Calculated properties

tungsten disilicide on top of CdZnTe2 (110) by r2SCAN with HSE06 band edges (remark: this method failed a lab check: a barrier's change between two contacts on one III–V crystal; this method failed a lab check: a barrier's change between two nitrides or other such compounds on Si or Ge) → electron Schottky barrier 0.68 eV, hole Schottky barrier 0.79 eV
hexagonal carbon (0001)/trigonal SrGeTeO6 (11-22) contact by r2SCAN+rVV10 with HSE06 band edges (remark: this method failed a lab check: a barrier's change between two metals on one substrate) → electron Schottky barrier 1.29 eV, hole Schottky barrier 3.96 eV
Zr2Ni on top of H-terminated diamond (001) by r2SCAN with HSE06 band edges (remark: this method failed its lab check) → electron Schottky barrier 3.92 eV, hole Schottky barrier 1.37 eV
hexagonal scandium diboride (10-11)/tetragonal iron trigallide (101) contact by r2SCAN+rVV10 with HSE06 band edges (remark: this method failed a lab check: a barrier's change between two metals on one substrate) → electron Schottky barrier 0.19 eV, hole Schottky barrier 0.73 eV
Zr on ZnTe(001) by r2SCAN with HSE06 band edges (remark: this method failed a lab check: a barrier's change between two contacts on one III–V crystal; this method failed a lab check: a barrier's change between two nitrides or other such compounds on Si or Ge) → electron Schottky barrier 1.07 eV, hole Schottky barrier 0.886 eV
Au(111) on ZnO(11−20) (wurtzite structure) by r2SCAN+rVV10 with HSE06 band edges → electron Schottky barrier 0.79 eV [experiment: Au on ZnO: Schottky barrier for electrons 0.65 eV (single crystal, (0001) face, solvent-cleaned, air-exposed)]
tetragonal copper dialuminide (101)/hexagonal praseodymium bromide (10-10) contact by r2SCAN+rVV10 with HSE06 band edges (remark: this method failed a lab check: a barrier's change between two metals on one substrate; 4f levels left out) → electron Schottky barrier 0.836 eV, hole Schottky barrier 3.47 eV
tetragonal niobium phosphide (001)/orthorhombic Bi2TeO6 (010) contact by r2SCAN+rVV10 with HSE06 band edges (remark: this method failed a lab check: a barrier's change between two metals on one substrate) → electron Schottky barrier 0.29 eV, hole Schottky barrier 2.67 eV
fcc silver (111)/hexagonal tungsten diselenide (0001) contact by r2SCAN+rVV10 with HSE06 band edges (remark: this method failed a lab check: a barrier's change between two metals on one substrate) → electron Schottky barrier 0.417 eV, hole Schottky barrier 0.998 eV
bcc niobium (110)/loellingite iron diarsenide (101) contact by r2SCAN+rVV10 with HSE06 band edges (remark: this method failed a lab check: a barrier's change between two metals on one substrate) → electron Schottky barrier 0.65 eV, hole Schottky barrier 0.67 eV
hexagonal magnesium diboride (0001)/wurtz-stannite Cu2HgSiS4 (010) contact by r2SCAN+rVV10 with HSE06 band edges (remark: this method failed a lab check: a barrier's change between two metals on one substrate) → electron Schottky barrier 0.36 eV, hole Schottky barrier 1.28 eV
cobalt monosilicide on top of diamond (001) by r2SCAN with HSE06 band edges (remark: this method failed its lab check) → electron Schottky barrier 4.63 eV, hole Schottky barrier 0.66 eV
RhIn on top of gallium antimonide (001) by r2SCAN with HSE06 band edges (remark: this method failed its lab check) → electron Schottky barrier 0.39 eV, hole Schottky barrier 0.14 eV
I4/mcm Ta2Si(101) on Pnma GeSe(100) by r2SCAN+rVV10 with HSE06 band edges (remark: this method failed a lab check: a barrier's change between two metals on one substrate) → electron Schottky barrier 0.52 eV, hole Schottky barrier 0.81 eV
cubic LaNi2 (110)/cubic aluminum arsenide (110) contact by r2SCAN+rVV10 with HSE06 band edges (remark: this method failed a lab check: a barrier's change between two metals on one substrate) → electron Schottky barrier 0.858 eV, hole Schottky barrier 1.12 eV
cubic BaMoO3 (100)/monoclinic Gd3BiO3 (100) contact by r2SCAN+rVV10 with HSE06 band edges (remark: this method failed a lab check: a barrier's change between two metals on one substrate; 4f levels left out) → electron Schottky barrier 0.82 eV, hole Schottky barrier -0.20 eV